Crystal  Space group  Method  Unit-cell volume (hexagonal axes) [Å³]  Number of atoms in the cell
Sr2PI  R-3m  r2SCAN+rVV10  409.6  12